First-principles data

Calculations on Au₅Sn [R32, #155] with r2SCAN+SOC yield a volume of the conventional unit cell (hexagonal axes) of 327.9 Å³ and a number of atoms in the cell of 18. With PBEsol, we obtain for LaFe₂C₂ [Fddd, #70] a unit-cell volume of 465.2 Å³ and a number of atoms in the cell of 40.